DFT results

BEEF-vdW gives the (101) facet of tetragonal W₄Ir₅Zn (P4/mmm, #123) (t_film = 11.0 Å) (remark: doubtful: it includes the strain energy of another functional's geometry) a surface energy of 3.16 J/m². r2SCAN gives the (10-1) surface of Pb2YSbO6 (C2/c) a surface energy of 0.83 J/m². MACE-MPA-0 (machine-learned potential) predicts that the (100) facet of tetragonal CaPdNiP₂ (I4̄m2, #119) (t_film = 6.0 Å) has a surface energy of 0.97 J/m². r2SCAN predicts that the (100) surface of YSc2PbN (P4/mmm) has a surface energy of 1.05 J/m². r2SCAN+rVV10 gives the (213̄0) facet of wurtzite zinc sulfide a surface energy of 0.65 J/m². r2SCAN predicts that the (111̄) facet of monoclinic Zn₂I₅Cl (C2, #5) has a surface energy of 0.12 J/m². r2SCAN gives the (001) facet of monoclinic Ra₂TiO₄ (P2₁/c, #14) a surface energy of 0.62 J/m². PET-OMat-S (machine-learned potential) gives the (010) facet of orthorhombic PbSn₂Te₃ (Immm, #71) (t_film = 9.5 Å) a surface energy of 0.17 J/m². PBEsol gives the (010) facet of orthorhombic Ti₂Mo₃Si₃ (Ibam, #72) (t_film = 9.7 Å) a surface energy of 2.79 J/m². r2SCAN predicts that the (201) facet of FeSi-type ruthenium monosilicide has a surface energy of 2.33 J/m². r2SCAN+U gives the (110) facet of K2NiF4-type SrLaCoO₄ (I4mm, #107) (outermost layer a half layer of O, subsurface SrLaCoO₂) a surface energy of 1.35 J/m². r2SCAN gives the (111) facet of cubic Co₂CrAl (Fm3̄m, #225) (outermost layer a half layer of Al, subsurface Co) a surface energy of 3.01 J/m². r2SCAN+rVV10 gives the (001) surface of Y5Fe2Te2 (Cmcm) (ending in Te over Y) a surface energy of 0.72 J/m². r2SCAN+rVV10 predicts that the (0001) facet of hexagonal DyHCl₂ (P6₃/mmc, #194) has a surface energy of 0.11 J/m². r2SCAN predicts that the (100) facet of cubic Na₂PdSn (F4̄3m, #216) has a surface energy of 0.40 J/m². r2SCAN gives the (100) facet of tetragonal Nd₄ZnS₃ (I4/mmm, #139) a surface energy of 0.73 J/m². r2SCAN+rVV10 predicts that the (111) facet of orthorhombic Sr₃As₄ (Fdd2, #43) has a surface energy of 0.68 J/m². mBEEF predicts that the (010) surface of In2Al3As5 (Cm) (8.3 Å film) (remark: doubtful: it includes the strain energy of another functional's geometry) has a surface energy of 0.67 J/m². r2SCAN+rVV10 predicts that the (011̄1) facet of rhombohedral K₆Bi₂O (R3̄, #148) has a surface energy of 0.34 J/m². r2SCAN gives the (001) facet of orthorhombic Ni₂B (dinickel boride) (Pnma, #62) (t_film = 12.5 Å) a surface energy of 2.33 J/m². r2SCAN predicts that the (321) facet of cubic Nb₃Ir (Pm3̄n, #223) has a surface energy of 2.87 J/m². rigid-ion Morse (force field) predicts that the (010) facet of orthorhombic TiSiO₄ (titanium orthosilicate) (Cmmm, #65) (t_film = 6.3 Å) has a surface energy of 1.53 J/m². r2SCAN predicts that the (112̄0) facet of rhombohedral Pt₃Cu₄ (R3m, #160) (t_film = 4.0 Å) has a surface energy of 2.06 J/m². r2SCAN+rVV10 predicts that the (0001) facet of rhombohedral KPt₂Se₃ (R3̄m, #166) has a surface energy of 0.25 J/m². r2SCAN gives the (001) facet of monoclinic RbAlP (C2/m, #12) a surface energy of 0.18 J/m². r2SCAN predicts that the (0001) facet of hexagonal Nb₂Mn₃Ir (P6₃/mmc, #194) has a surface energy of 2.51 J/m². r2SCAN predicts that the (010) facet of orthorhombic La₂NiRhZn₄ (Amm2, #38) (outermost layer La₂NiRhZn₄, subsurface La₂NiRhZn₄) has a surface energy of 1.22 J/m². PBEsol predicts that the (01-13) surface of Y3Zr2N4 (P-3m1) has a surface energy of 1.23 J/m². r2SCAN predicts that the (010) facet of monoclinic Ba₃SrRu₂O₉ (C2/c, #15) (outermost layer a half layer of Ba₂Sr₂, subsurface O) has a surface energy of 0.92 J/m². r2SCAN gives the (001) facet of triclinic LaAg(SeO₄)₂ (P1̄, #2) (outermost layer O, subsurface O and O) a surface energy of 0.32 J/m². r2SCAN+rVV10 gives the (101) facet of triclinic TlNbI₃BrCl₂ (P1, #1) (remark: may be polar) a surface energy of 0.17 J/m². PET-MAD-S 1.6 (machine-learned potential) gives the (10-11) surface of Au2AgSn4 (R-3m) (7.8 Å film) a surface energy of 0.55 J/m².